Sr2ScVO6 in Fm-3m by r2SCAN -> energy above hull (E_hull) 66 meV/atom, atomization energy per atom 6.18 eV/atom, D_calc 4.99 g/cm3
γ-GeTe in Pnma by r2SCAN+rVV10 -> energy above hull (E_hull) 42 meV/atom, atomization energy per atom 3.31 eV/atom, D_calc 6.22 g/cm3, formation enthalpy with spin-orbit coupling -0.019 eV/atom; vs lab value: GeTe (R3m): cohesive energy = 3.05 eV per atom (heats of formation), formation enthalpy = -32.64 kJ/mol, or -0.16912 eV/atom (298 K); GeTe (rhombohedral, low-temperature, R3m): density = 6.2 g/cm³ (experimental density)
Tl5Hg2I4Br5 in I4/mcm by r2SCAN+rVV10 -> energy above hull (E_hull) 0.0 meV/atom, atomization energy per atom 2.38 eV/atom, D_calc 7.02 g/cm3, formation enthalpy with spin-orbit coupling -0.672 eV/atom
NaLi6IrO6 in C2/m by r2SCAN -> energy above hull (E_hull) 34 meV/atom, atomization energy per atom 4.21 eV/atom, D_calc 4.55 g/cm3, formation enthalpy with spin-orbit coupling -1.737 eV/atom
Na2ZnSiTe4 in I-42m by r2SCAN+rVV10 -> energy above hull (E_hull) 29 meV/atom, atomization energy per atom 2.95 eV/atom, D_calc 4.84 g/cm3, formation enthalpy with spin-orbit coupling -0.600 eV/atom
C2H5Cl5GaP5 in P21/c by r2SCAN+rVV10 -> energy above hull (E_hull) 23 meV/atom, atomization energy per atom 3.54 eV/atom, D_calc 2.11 g/cm3
Mn2Ta2O7 in C2/m by r2SCAN+U -> energy above hull (E_hull) 65 meV/atom, D_calc 6.15 g/cm3, formation enthalpy with spin-orbit coupling -2.761 eV/atom
Ba2TaN3 in Cmcm by r2SCAN -> energy above hull (E_hull) 35 meV/atom, atomization energy per atom 5.68 eV/atom, D_calc 6.52 g/cm3, formation enthalpy with spin-orbit coupling -1.284 eV/atom